compound, space group, system, functional, result
Rb2U2O7, P21/c, holes, r2SCAN + SOC, Seebeck coefficient at 300 K and a carrier concentration of 1e+18 cm⁻³ 640 μV/K; Seebeck coefficient at 300 K and a carrier concentration of 1e+19 cm⁻³ 442 μV/K; Seebeck coefficient at 300 K and a carrier concentration of 1e+20 cm⁻³ 249 μV/K; Seebeck coefficient at 300 K and a carrier concentration of 1e+21 cm⁻³ 85 μV/K
Ti2HfCaO7, "P-1, no. 2", -, DFT-r2SCAN, mean atomic volume 11.4 Å3/atom